Computed values

According to DFT (r2SCAN), In₂PtRh₃La₂ (No. 156) has a states at the Fermi level of 0.53 per eV per atom.
According to r²SCAN+rVV10, ScYLa₂Sb₄ (No. 10) has a states at the Fermi level of 0.11 per eV per atom.
According to DFT (r2SCAN), Co₃FeMo₂ (No. 194) has a states at the Fermi level of 1.03 per eV per atom.
According to DFT (r2SCAN), In₃Pt₂RhLa₃ (No. 189) has a states at the Fermi level of 0.72 per eV per atom.
At the r²SCAN+rVV10 level, NaAgInCl6 (P312) shows a states at the Fermi level of 0.67 per eV per atom.
According to DFT (r2SCAN), Al₃ZnRh₄ (No. 139) has a states at the Fermi level of 0.18 per eV per atom.
At the DFT (r2SCAN) level, Ag₂ScCa₂ (No. 127) shows a states at the Fermi level of 0.60 per eV per atom.
At the DFT (r2SCAN) level, RuFeZrSc (No. 216) shows a states at the Fermi level of 0.46 per eV per atom.
At the DFT (r2SCAN) level, AlFePu (No. 12) shows a states at the Fermi level of 0.71 per eV per atom.
According to DFT (r2SCAN), Ag₅PtLa₆ (No. 65) has a states at the Fermi level of 0.78 per eV per atom.
At the DFT (r2SCAN) level, Rh₄WLi₃ (No. 139) shows a states at the Fermi level of 0.33 per eV per atom.
According to DFT (r2SCAN), La2Rh4InSb3 (P-4m2) has a states at the Fermi level of 0.55 per eV per atom.